Simulation summary

BiSeCl [Pnma, no. 62] by r²SCAN+rVV10 => mean electron mass 0.52 electron masses